DFT results

| compound | symmetry | functional | electrons per atom (filled shells, F 2p) | band centre from the valence band top (filled shells, F 2p) [eV] |
|---|---|---|---|---|
| cubic Cs2CdZnF6 | Fm-3m | DFT (r2SCAN) | 5.8 | -1.88 |